Simulation summary

Task: estimate the HSE06 result for Ca on Hf's site next to interstitial Li in monoclinic HfO2 in P21/c.
Answer: net spin moment (charge -1) 0 μB